monoclinic ordered Mg₀.₅Cd₀.₅I₂ (C2/m), nanosheet, thickness of 2 layers / r²SCAN+D4 / energy of cleavage 0.15 J/m^2